Simulation summary

Positive charge carriers (holes) in Sr4Bi2O [P2_1/m, monoclinic] was studied in r²SCAN+SOC (remark: The undoped crystal's own electrons and holes change the coefficient by 10 μV/K or more up to 10¹⁹ per cm³ at 600 K and up to 10²⁰ at 900 K, and the second set's often at heavier doping and lower temperature too. Those values, of which some even have their sign reversed, hang on the gap, and on giving electrons and holes the same relaxation time. r2SCAN usually makes a gap too narrow. HSE06 gives these bands a gap of 0.14 eV), where its (S²σ/τ)_max at room temperature equals 3.1 ×10¹⁰ W/(m K² s), its (S²σ/τ)_max at T = 600 K equals 9.0 ×10¹⁰ W/(m K² s) and its (S²σ/τ)_max at T = 900 K equals 13 ×10¹⁰ W/(m K² s). Within r²SCAN+SOC, positive charge carriers (holes) in MgZn2O3 [Immm, orthorhombic] is found to have a (S²σ/τ)_max at room temperature of 41 ×10¹⁰ W/(m K² s), a (S²σ/τ)_max at T = 600 K of 91 ×10¹⁰ W/(m K² s) and a (S²σ/τ)_max at T = 900 K of 120 ×10¹⁰ W/(m K² s). Conduction electrons in double perovskite La2ZnPtO6 was studied in HSE06+SOC, where its (S²σ/τ)_max at room temperature equals 13 ×10¹⁰ W/(m K² s), its (S²σ/τ)_max at T = 600 K equals 33 ×10¹⁰ W/(m K² s) and its (S²σ/τ)_max at T = 900 K equals 49 ×10¹⁰ W/(m K² s). Within HSE06+SOC, conduction electrons in Y6MoO12 [R-3, rhombohedral] (remark: The electrons are so heavy that they may hop rather than move in bands, which the calculation assumes) is found to have a (S²σ/τ)_max at room temperature of 4.8 ×10¹⁰ W/(m K² s), a (S²σ/τ)_max at T = 600 K of 3.5 ×10¹⁰ W/(m K² s) and a (S²σ/τ)_max at T = 900 K of 3.1 ×10¹⁰ W/(m K² s). Conduction electrons in Ag2ZnO4 [I4_1/a, tetragonal] was studied in r²SCAN+SOC (remark: The undoped crystal's own electrons and holes change the coefficient by 10 μV/K or more up to 10¹⁹ per cm³ at 900 K, and the second set's often at heavier doping and lower temperature too. Those values hang on the gap, and on giving electrons and holes the same relaxation time. r2SCAN usually makes a gap too narrow. HSE06 gives these bands a gap of 2.18 eV), where its (S²σ/τ)_max at room temperature equals 24 ×10¹⁰ W/(m K² s), its (S²σ/τ)_max at T = 600 K equals 32 ×10¹⁰ W/(m K² s) and its (S²σ/τ)_max at T = 900 K equals 33 ×10¹⁰ W/(m K² s). Within HSE06+SOC, positive charge carriers (holes) in CaTiWO6 [P-31c, trigonal] is found to have a (S²σ/τ)_max at room temperature of 19 ×10¹⁰ W/(m K² s), a (S²σ/τ)_max at T = 600 K of 27 ×10¹⁰ W/(m K² s) and a (S²σ/τ)_max at T = 900 K of 30 ×10¹⁰ W/(m K² s). Within HSE06+SOC, electrons in In2GeTe4 [I-42m] is found to have a (S²σ/τ)_max at room temperature of 6.2 ×10¹⁰ W/(m K² s), a (S²σ/τ)_max at T = 600 K of 19 ×10¹⁰ W/(m K² s) and a (S²σ/τ)_max at T = 900 K of 35 ×10¹⁰ W/(m K² s). Within HSE06+SOC, holes in MgZn7Se8 [F-43m] is found to have a (S²σ/τ)_max at room temperature of 7.0 ×10¹⁰ W/(m K² s), a (S²σ/τ)_max at T = 600 K of 23 ×10¹⁰ W/(m K² s) and a (S²σ/τ)_max at T = 900 K of 40 ×10¹⁰ W/(m K² s).